BiAuTe2 (bismuth gold telluride) [Pnma, #62] was studied in r2SCAN+rVV10, where its distance to the convex hull equals 128 meV/atom, its atomisation energy per atom equals 2.90 eV atom⁻¹, its volumetric mass density equals 8.43 g cm⁻³ and its E_form (SOC) equals -0.013 eV atom⁻¹.

Within r2SCAN+U, CaCrAmO4 (calcium chromium americium oxide) [P-1, #2] is found to have a distance to the convex hull of 46 meV/atom, a volumetric mass density of 7.57 g cm⁻³ and an E_form (SOC) of -2.985 eV atom⁻¹.

Within r2SCAN+rVV10, copper(II) hydroxyfluoride [P21/c, #14] is found to have a distance to the convex hull of 5 meV/atom, an atomisation energy per atom of 3.88 eV atom⁻¹ and a volumetric mass density of 4.29 g cm⁻³.

Within r2SCAN+rVV10, Cs2Bi2MnS5 (cesium bismuth manganese sulfide) [Pnma, #62] is found to have a distance to the convex hull of 1 meV/atom, an atomisation energy per atom of 3.54 eV atom⁻¹, a volumetric mass density of 5.01 g cm⁻³ and an E_form (SOC) of -0.918 eV atom⁻¹.